{"compound": "orthorhombic Cd2B2O5", "space_group": "Pnn2", "method": "DFT (r2SCAN)", "D_calc [g/cm^3]": 5.16, "cohesion energy [eV atom⁻¹]": 5.23}
{"compound": "NbO2F", "space_group": "Pma2", "method": "r2SCAN+rVV10", "D_calc [g/cm^3]": 4.00, "cohesion energy [eV atom⁻¹]": 6.42, "experiment": "NbO2F (cubic, Pm-3m): density 4 g/cm³ (298 K)"}
{"compound": "orthorhombic LiTl9Mn3F24", "space_group": "Pmm2", "method": "r2SCAN+U", "D_calc [g/cm^3]": 6.55, "E_compound − E_competing phases [meV per atom]": 65}
{"compound": "monoclinic ZrICl", "space_group": "P21/m", "method": "r2SCAN+rVV10", "D_calc [g/cm^3]": 5.18, "cohesion energy [eV atom⁻¹]": 4.38}